Simulation summary

- Sc2Zn3Al3 [Pm]: r²SCAN E_above_hull 55 meV/atom, E$_{coh}$ per atom 3.28 eV per atom, density of states at the Fermi energy 0.43 per eV per atom, band value of the electronic specific heat coefficient 8.08 mJ/(mol K²), D$_{calc}$ 4.59 g/cm³
- Cu3TiTe2Se2 [Cmm2]: r²SCAN E_above_hull 18 meV/atom, E$_{coh}$ per atom 3.77 eV per atom, density of states at the Fermi energy 0.71 per eV per atom, band value of the electronic specific heat coefficient 13.44 mJ/(mol K²), D$_{calc}$ 5.62 g/cm³, formation energy per atom including spin-orbit coupling -0.518 eV per atom
- Sr$_{3}$Au$_{2}$Ga$_{9}$ [Immm, orthorhombic]: r²SCAN E_above_hull 92 meV/atom, E$_{coh}$ per atom 3.18 eV per atom, density of states at the Fermi energy 0.30 per eV per atom, band value of the electronic specific heat coefficient 9.9 mJ/(mol K²), D$_{calc}$ 7.33 g/cm³, formation energy per atom including spin-orbit coupling -0.485 eV per atom
- Ba4LaO5 [I4]: r²SCAN E_above_hull 28 meV/atom, E$_{coh}$ per atom 5.46 eV per atom, density of states at the Fermi energy 0.21 per eV per atom, band value of the electronic specific heat coefficient 5.0 mJ/(mol K²), D$_{calc}$ 6.29 g/cm³
- Ca$_{2}$YMgTe$_{4}$ [P2/m, monoclinic]: r2SCAN+rVV10 E_above_hull 63 meV/atom, E$_{coh}$ per atom 4.14 eV per atom, density of states at the Fermi energy 0.32 per eV per atom, band value of the electronic specific heat coefficient 6.08 mJ/(mol K²), D$_{calc}$ 4.93 g/cm³, formation energy per atom including spin-orbit coupling -1.555 eV per atom
- Au$_{7}$InGe$_{2}$ [I4/mmm, tetragonal]: r²SCAN E_above_hull 86 meV/atom, E$_{coh}$ per atom 3.38 eV per atom, density of states at the Fermi energy 0.35 per eV per atom, band value of the electronic specific heat coefficient 8.4 mJ/(mol K²), D$_{calc}$ 14.32 g/cm³, formation energy per atom including spin-orbit coupling 0.032 eV per atom
- YIrB$_{4}$ [I4/mmm, tetragonal]: r²SCAN E_above_hull 0.0 meV/atom, E$_{coh}$ per atom 6.71 eV per atom, density of states at the Fermi energy 0.14 per eV per atom, band value of the electronic specific heat coefficient 1.98 mJ/(mol K²), D$_{calc}$ 8.17 g/cm³, formation energy per atom including spin-orbit coupling -0.702 eV per atom
- ScHfRuCu [P4mm, tetragonal]: r²SCAN E_above_hull 74 meV/atom, E$_{coh}$ per atom 5.64 eV per atom, density of states at the Fermi energy 0.55 per eV per atom, band value of the electronic specific heat coefficient 5.20 mJ/(mol K²), D$_{calc}$ 9.56 g/cm³, formation energy per atom including spin-orbit coupling -0.496 eV per atom
- SrMg$_{2}$Ge$_{2}$ [I4/mmm, tetragonal]: r²SCAN E_above_hull 0.0 meV/atom, E$_{coh}$ per atom 3.12 eV per atom, density of states at the Fermi energy 0.23 per eV per atom, band value of the electronic specific heat coefficient 2.70 mJ/(mol K²), D$_{calc}$ 4.00 g/cm³
- MnAu$_{6}$Zn [C2/m, monoclinic]: r²SCAN E_above_hull 19 meV/atom, E$_{coh}$ per atom 3.33 eV per atom, density of states at the Fermi energy 0.32 per eV per atom, band value of the electronic specific heat coefficient 6.08 mJ/(mol K²), D$_{calc}$ 16.06 g/cm³, formation energy per atom including spin-orbit coupling -0.184 eV per atom
- Th$_{2}$OsInPb [P2$_{1}$/m, monoclinic]: r²SCAN E_above_hull 7 meV/atom, E$_{coh}$ per atom 5.46 eV per atom, density of states at the Fermi energy 0.61 per eV per atom, band value of the electronic specific heat coefficient 7.15 mJ/(mol K²), D$_{calc}$ 11.71 g/cm³, formation energy per atom including spin-orbit coupling -0.416 eV per atom
- Co$_{2}$SnAs [P2$_{1}$/c, monoclinic]: r²SCAN E_above_hull 27 meV/atom, E$_{coh}$ per atom 3.97 eV per atom, density of states at the Fermi energy 0.10 per eV per atom, band value of the electronic specific heat coefficient 0.92 mJ/(mol K²), D$_{calc}$ 8.85 g/cm³, formation energy per atom including spin-orbit coupling -0.076 eV per atom
- WMnB [Pmma, orthorhombic]: r²SCAN E_above_hull 47 meV/atom, E$_{coh}$ per atom 6.11 eV per atom, density of states at the Fermi energy 0.44 per eV per atom, band value of the electronic specific heat coefficient 3.15 mJ/(mol K²), D$_{calc}$ 12.99 g/cm³, formation energy per atom including spin-orbit coupling -0.299 eV per atom
- Y$_{8}$Pd$_{2}$Au [C2/m, monoclinic]: r²SCAN E_above_hull 67 meV/atom, E$_{coh}$ per atom 4.53 eV per atom, density of states at the Fermi energy 0.98 per eV per atom, band value of the electronic specific heat coefficient 25.3 mJ/(mol K²), D$_{calc}$ 6.24 g/cm³, formation energy per atom including spin-orbit coupling -0.483 eV per atom
- Zr6WRh5 [Immm]: r²SCAN E_above_hull 69 meV/atom, E$_{coh}$ per atom 6.45 eV per atom, density of states at the Fermi energy 0.72 per eV per atom, band value of the electronic specific heat coefficient 20.4 mJ/(mol K²), D$_{calc}$ 9.69 g/cm³, formation energy per atom including spin-orbit coupling -0.669 eV per atom
- YPd$_{5}$S [P4/mmm, tetragonal]: r²SCAN E_above_hull 125 meV/atom, E$_{coh}$ per atom 4.56 eV per atom, density of states at the Fermi energy 0.56 per eV per atom, band value of the electronic specific heat coefficient 9.31 mJ/(mol K²), D$_{calc}$ 9.36 g/cm³
- Ba$_{6}$Sr$_{2}$RhPt [Fm$\bar{3}$m, cubic]: r²SCAN E_above_hull 58 meV/atom, E$_{coh}$ per atom 2.97 eV per atom, density of states at the Fermi energy 0.93 per eV per atom, band value of the electronic specific heat coefficient 21.8 mJ/(mol K²), D$_{calc}$ 4.30 g/cm³, formation energy per atom including spin-orbit coupling -0.262 eV per atom
- Zr2Co15Ni2 [R-3m]: r²SCAN E_above_hull 55 meV/atom, E$_{coh}$ per atom 4.89 eV per atom, density of states at the Fermi energy 0.78 per eV per atom, band value of the electronic specific heat coefficient 35.0 mJ/(mol K²), D$_{calc}$ 8.58 g/cm³
- Zr2CoZn [Amm2]: r²SCAN E_above_hull 101 meV/atom, E$_{coh}$ per atom 4.61 eV per atom, density of states at the Fermi energy 0.89 per eV per atom, band value of the electronic specific heat coefficient 8.36 mJ/(mol K²), D$_{calc}$ 7.20 g/cm³
- Ba$_{2}$CuZnSn$_{2}$ [P$\bar{6}$m2, hexagonal]: r²SCAN E_above_hull 66 meV/atom, E$_{coh}$ per atom 3.20 eV per atom, density of states at the Fermi energy 0.37 per eV per atom, band value of the electronic specific heat coefficient 5.16 mJ/(mol K²), D$_{calc}$ 5.71 g/cm³, formation energy per atom including spin-orbit coupling -0.541 eV per atom
- Ac3Mg2TcO9 [P-3m1]: r²SCAN E_above_hull 0.0 meV/atom, E$_{coh}$ per atom 6.11 eV per atom, density of states at the Fermi energy 0.31 per eV per atom, band value of the electronic specific heat coefficient 11.1 mJ/(mol K²), D$_{calc}$ 8.42 g/cm³, formation energy per atom including spin-orbit coupling -3.054 eV per atom
- La$_{4}$NiAu$_{3}$ [Pmm2, orthorhombic]: r²SCAN E_above_hull 20 meV/atom, E$_{coh}$ per atom 4.55 eV per atom, density of states at the Fermi energy 0.82 per eV per atom, band value of the electronic specific heat coefficient 15.52 mJ/(mol K²), D$_{calc}$ 9.39 g/cm³, formation energy per atom including spin-orbit coupling -0.746 eV per atom
- Zn$_{7}$GaAl$_{4}$ [P$\bar{3}$m1, trigonal]: r²SCAN E_above_hull 37 meV/atom, E$_{coh}$ per atom 2.26 eV per atom, density of states at the Fermi energy 0.28 per eV per atom, band value of the electronic specific heat coefficient 7.9 mJ/(mol K²), D$_{calc}$ 5.78 g/cm³
- CaAg$_{2}$Zn$_{2}$ [I4/mmm, tetragonal]: r²SCAN E_above_hull 44 meV/atom, E$_{coh}$ per atom 2.36 eV per atom, density of states at the Fermi energy 0.40 per eV per atom, band value of the electronic specific heat coefficient 4.75 mJ/(mol K²), D$_{calc}$ 6.41 g/cm³